Calculated properties

r2SCAN+U run on KMn(PO4)2 in P-1, triclinic finished: 300 K effective density of valence-band states N_V = 3.5e+20 cm⁻³, separation of the two highest valence bands in the VBM spin channel = 0.08 eV, absolute VBM↑–VBM↓ separation = 0.33 eV
r2SCAN+U+rVV10 run on Tl2VI4Br2 in C2/m, monoclinic finished: 300 K effective density of valence-band states N_V = 6.5e+19 cm⁻³, separation of the two highest valence bands in the VBM spin channel = 0.12 eV, absolute VBM↑–VBM↓ separation = 0.04 eV
r²SCAN run on Ca2AgCuF8 in P-1, triclinic finished: 300 K effective density of valence-band states N_V = 8.2e+20 cm⁻³, separation of the two highest valence bands in the VBM spin channel = 0.05 eV, absolute VBM↑–VBM↓ separation = 0.22 eV
r2SCAN+U run on Fe10O11F9 in Pm, monoclinic finished: 300 K effective density of valence-band states N_V = 2.3e+20 cm⁻³, separation of the two highest valence bands in the VBM spin channel = 0.02 eV, absolute VBM↑–VBM↓ separation = 0.05 eV
r2SCAN+U run on CeInGa2I6 in R3, rhombohedral finished: 300 K effective density of valence-band states N_V = 1.5e+19 cm⁻³, separation of the two highest valence bands in the VBM spin channel = 0.40 eV, absolute VBM↑–VBM↓ separation = 0.01 eV
r2SCAN+U run on MoP2O7 in P21, monoclinic finished: 300 K effective density of valence-band states N_V = 8.2e+20 cm⁻³, separation of the two highest valence bands in the VBM spin channel = 0.00 eV, absolute VBM↑–VBM↓ separation = 1.38 eV
r2SCAN+U run on elpasolite (NH4)2NaCrF6 finished: 300 K effective density of valence-band states N_V = 3.4e+21 cm⁻³, separation of the two highest valence bands in the VBM spin channel = 0.00 eV, absolute VBM↑–VBM↓ separation = 2.23 eV
r2SCAN+U run on Ba4Sn3VO12 in I4/mmm, tetragonal finished: 300 K effective density of valence-band states N_V = 9.5e+19 cm⁻³, separation of the two highest valence bands in the VBM spin channel = 1.09 eV, absolute VBM↑–VBM↓ separation = 1.09 eV
r2SCAN+U+rVV10 run on Tl2CuVCl6 in P-3m1, trigonal finished: 300 K effective density of valence-band states N_V = 9.9e+20 cm⁻³, separation of the two highest valence bands in the VBM spin channel = 0.00 eV, absolute VBM↑–VBM↓ separation = 0.11 eV
r2SCAN+U run on MgVF6 in C2 finished: 300 K effective density of valence-band states N_V = 4e+20 cm⁻³, separation of the two highest valence bands in the VBM spin channel = 2.55 eV, absolute VBM↑–VBM↓ separation = 2.62 eV
r²SCAN run on Na4YPu3S8 in R-3m, rhombohedral finished: 300 K effective density of valence-band states N_V = 1.7e+21 cm⁻³, separation of the two highest valence bands in the VBM spin channel = 0.00 eV, absolute VBM↑–VBM↓ separation = 1.79 eV
r2SCAN+rVV10 run on RbZnRuCl6 in P312, trigonal finished: 300 K effective density of valence-band states N_V = 6.1e+20 cm⁻³, separation of the two highest valence bands in the VBM spin channel = 0.00 eV, absolute VBM↑–VBM↓ separation = 0.33 eV
r2SCAN+U+rVV10 run on C8H14CoO12 in P-1, triclinic finished: 300 K effective density of valence-band states N_V = 5.2e+20 cm⁻³, separation of the two highest valence bands in the VBM spin channel = 0.21 eV, absolute VBM↑–VBM↓ separation = 0.37 eV
r²SCAN run on Ca11Fe2N10 in Cm, monoclinic finished: 300 K effective density of valence-band states N_V = 7.6e+19 cm⁻³, separation of the two highest valence bands in the VBM spin channel = 0.38 eV, absolute VBM↑–VBM↓ separation = 0.08 eV
r²SCAN run on AgAlCr4Se8 in F-43m, cubic finished: 300 K effective density of valence-band states N_V = 1.4e+20 cm⁻³, separation of the two highest valence bands in the VBM spin channel = 0.00 eV, absolute VBM↑–VBM↓ separation = 0.03 eV
r²SCAN run on Gd3AcV4O16 in C222, orthorhombic finished: 300 K effective density of valence-band states N_V = 8.7e+20 cm⁻³, separation of the two highest valence bands in the VBM spin channel = 0.00 eV, absolute VBM↑–VBM↓ separation = 0.01 eV
r²SCAN run on RaVS3 in Cmc21 finished: 300 K effective density of valence-band states N_V = 2.3e+20 cm⁻³, separation of the two highest valence bands in the VBM spin channel = 0.00 eV, absolute VBM↑–VBM↓ separation = 0.66 eV
r2SCAN+rVV10 run on C11H16Cl3N3OV in P21, monoclinic finished: 300 K effective density of valence-band states N_V = 9.4e+20 cm⁻³, separation of the two highest valence bands in the VBM spin channel = 0.00 eV, absolute VBM↑–VBM↓ separation = 1.09 eV
r²SCAN run on Rb2TlNpF8 in I-4m2 finished: 300 K effective density of valence-band states N_V = 4.8e+20 cm⁻³, separation of the two highest valence bands in the VBM spin channel = 0.01 eV, absolute VBM↑–VBM↓ separation = 0.58 eV
r2SCAN+U run on CaMn3O(PO4)3 in P21/m finished: 300 K effective density of valence-band states N_V = 1.6e+20 cm⁻³, separation of the two highest valence bands in the VBM spin channel = 0.00 eV, absolute VBM↑–VBM↓ separation = 0.76 eV
r2SCAN+U run on LiUF5 in I41/a finished: 300 K effective density of valence-band states N_V = 5.7e+20 cm⁻³, separation of the two highest valence bands in the VBM spin channel = 0.00 eV
r2SCAN+rVV10 run on TlNpSn2Cl8 in P-1, triclinic finished: 300 K effective density of valence-band states N_V = 8e+20 cm⁻³, separation of the two highest valence bands in the VBM spin channel = 0.07 eV, absolute VBM↑–VBM↓ separation = 1.43 eV
r2SCAN+U run on Cu3ZnMn4O12 in Im-3, cubic finished: 300 K effective density of valence-band states N_V = 4.3e+19 cm⁻³, separation of the two highest valence bands in the VBM spin channel = 0.00 eV, absolute VBM↑–VBM↓ separation = 0.59 eV
r2SCAN+rVV10 run on CsCuScBr6 in P1 finished: 300 K effective density of valence-band states N_V = 9.9e+19 cm⁻³, separation of the two highest valence bands in the VBM spin channel = 0.16 eV, absolute VBM↑–VBM↓ separation = 0.06 eV
r2SCAN+U+rVV10 run on Tl2MnBr5 in Cm finished: 300 K effective density of valence-band states N_V = 9.1e+19 cm⁻³, separation of the two highest valence bands in the VBM spin channel = 0.15 eV, absolute VBM↑–VBM↓ separation = 0.35 eV
r2SCAN+rVV10 run on Na2CuSnSe4 in I-4, tetragonal finished: 300 K effective density of valence-band states N_V = 1.9e+19 cm⁻³, separation of the two highest valence bands in the VBM spin channel = 0.59 eV, absolute VBM↑–VBM↓ separation = 0.40 eV
r2SCAN+rVV10 run on C18H8CuF4N2O4 in P-1 finished: 300 K effective density of valence-band states N_V = 3.8e+20 cm⁻³, separation of the two highest valence bands in the VBM spin channel = 0.01 eV, absolute VBM↑–VBM↓ separation = 0.27 eV
r2SCAN+rVV10 run on YPuI6 in C2 finished: 300 K effective density of valence-band states N_V = 2.2e+21 cm⁻³, separation of the two highest valence bands in the VBM spin channel = 0.09 eV, absolute VBM↑–VBM↓ separation = 0.75 eV
r2SCAN+U run on Ra4NiRe2O12 in R-3m, rhombohedral finished: 300 K effective density of valence-band states N_V = 6.6e+20 cm⁻³, separation of the two highest valence bands in the VBM spin channel = 0.00 eV, absolute VBM↑–VBM↓ separation = 0.01 eV
r2SCAN+U+rVV10 run on Rb3MnIn3Br8 in R-3m, rhombohedral finished: 300 K effective density of valence-band states N_V = 2.9e+20 cm⁻³, separation of the two highest valence bands in the VBM spin channel = 0.00 eV, absolute VBM↑–VBM↓ separation = 0.01 eV
r2SCAN+U run on ZnTiW(PO4)3 in R3c finished: 300 K effective density of valence-band states N_V = 4.1e+20 cm⁻³, separation of the two highest valence bands in the VBM spin channel = 0.00 eV, absolute VBM↑–VBM↓ separation = 2.70 eV
r²SCAN run on iron mercury thiocyanate in I-4, tetragonal finished: 300 K effective density of valence-band states N_V = 7e+20 cm⁻³, separation of the two highest valence bands in the VBM spin channel = 1.67 eV, absolute VBM↑–VBM↓ separation = 1.46 eV